C16H14K2N6O5 [C2, monoclinic], mobile electrons by r2SCAN + SOC (remark: The electrons are so heavy that they may hop rather than move in bands, which the calculation assumes) -> Seebeck coefficient at 300 K (doping 1e+18 per cm³) -620 μV/K, Seebeck coefficient at 300 K (doping 1e+19 per cm³) -421 μV/K, Seebeck coefficient at 300 K (doping 1e+20 per cm³) -224 μV/K, Seebeck coefficient at 300 K (doping 1e+21 per cm³) -45 μV/K